Simulation summary

r2SCAN+rVV10 predicts that P63/mmc K3Sb(0001) on F-43m BeS(111)B has a work of separation (WoS) of 1.15 J/m^2, a minimum interfacial distance of 2.40 Å and an interfacial dipole shift of -2.27 eV. r2SCAN+rVV10 predicts that the trigonal HfS2(0001)/orthorhombic GeS(100) interface has a work of separation (WoS) of 0.31 J/m^2, a minimum interfacial distance of 3.24 Å and an interfacial dipole shift of 0.41 eV. r2SCAN+rVV10 gives the hexagonal PtSn(10-10)/cubic CaO(100) interface (remark: this method failed a lab check: work of separation) a work of separation (WoS) of 0.740 J/m^2. r2SCAN+rVV10 gives Pm-3m NdCd(100) on Fm-3m Cu(100) a work of separation (WoS) of 2.60 J/m^2, a minimum interfacial distance of 2.67 Å and a contact potential across the interface of -1.61 eV.